Ga4NP3 (P-4m2, #115) by DFT-PBEsol → unit cell volume (Z = 1) 140.7 Å³
SnBa3Cl2 (Immm, #71) by DFT-r2SCAN → unit cell volume 462.9 Å³, number of atoms in the cell 12, volume per atom 38.58 Å³
TaBiBa2O6 (R-3, #148) by MACE-MPA-0+D3(BJ) (machine-learned potential) → unit cell volume (hexagonal axes, Z = 3) 481.2 Å³, volume per atom 16.04 Å³
AgCuTi4 (Cmmm, #65) by EAM (force field) (remark: doubtful: it relaxed to a cell whose proportions differ from the given one's by over 8%) → unit cell volume (Z = 2) 203.7 Å³, volume per atom 16.98 Å³
Sr2Sb (P4/nmm, #129) by DFT-r2SCAN → unit cell volume (Z = 2) 224.3 Å³
monoclinic Sn5Cu6 by vdW-DF3-opt2 → unit cell volume (Z = 4) 790.7 Å³
Al6NbTi (C2/m, #12) by DFT-r2SCAN → unit cell volume (Z = 2) 250.8 Å³
Sn2Al3CoSc3 (P-62m, #189) by DFT-r2SCAN → unit cell volume (Z = 1) 170.6 Å³, volume per atom 18.95 Å³
Hg2Cd2SeTe3 (Ima2, #46) by Stillinger-Weber (force field) → unit cell volume 1035 Å³, number of atoms in the cell 32
Hf8C5 (R-3m) by DFT-r2SCAN → unit cell volume (hexagonal axes, Z = 3) 594.4 Å³
Pd4Ag3Sn (I4/mmm) by DFT-r2SCAN → unit cell volume (Z = 2) 261.8 Å³
FeC2N2S2 (C2/m) by rev-vdW-DF2 → unit cell volume (Z = 2) 225.5 Å³
Al3AuLa2CaGe2 (Amm2, #38) by DFT-PBEsol → unit cell volume (Z = 2) 393.0 Å³
Ga3InBAs5 (R3m, #160) by PET-MAD-S 1.6 (machine-learned potential) → unit cell volume (hexagonal axes, Z = 3) 659.1 Å³
Pt2SeS (P-4m2, #115) by DFT-r2SCAN → unit cell volume 80.44 Å³, number of formula units Z 1, volume per atom 20.11 Å³
cubic perovskite AlBiO3 (Pm-3m, #221) by DFT (LDA) → unit cell volume 51.89 Å³, number of formula units Z 1
zincblende boron antimonide by CHGNet 0.3.0 (machine-learned potential) → unit cell volume 146.8 Å³, number of formula units Z 4
NbMoAl6 (P4/mmm) by DFT-r2SCAN → unit cell volume 123.0 Å³, number of formula units Z 1
Pt2BrCl3 (P1, #1) by r²SCAN+D4 → unit cell volume 290.3 Å³, number of formula units Z 2
InV2Nb (P4/mmm, #123) by HISS → unit cell volume 64.72 Å³, number of atoms in the cell 4
Ga2SiTe (I-42d) by PET-OMAD-S (machine-learned potential) → unit cell volume (Z = 4) 406.1 Å³
Mo4Ti3 (I4/mmm, #139) by DFT-r2SCAN → unit cell volume (Z = 2) 223.6 Å³
CsDyCdSe3 (Cmcm) by DFT-r2SCAN → unit cell volume (Z = 4) 767.3 Å³, volume per atom 31.97 Å³
orthorhombic perovskite potassium niobium oxide by MACE-MPA-0 (machine-learned potential) → unit cell volume (Z = 2) 137.4 Å³